Crystal & Symmetry & Method & Result \\
\hline
monoclinic HfZrSi$_4$ & P2/c & PBE & unit cell volume (12 atoms) 196.9 Å³ \\
monoclinic Hf$_3$SSe$_5$ & Cm & PET-OMAD-S+D3(BJ) (machine-learned potential) & unit cell volume (18 atoms) 399.1 Å³ \\